Simulation summary

C8H5F (P21/c); r²SCAN+rVV10; E_form: 0.0 eV per atom
SrZrAg2Zn2 (P-3m1); HSE06; E_form: -0.2 eV per atom
TiMoGe4 (C2/m); GAM; E_form: -0.4 eV per atom
YAgSe2 (Cm); r2SCAN; E_form: -1.4 eV per atom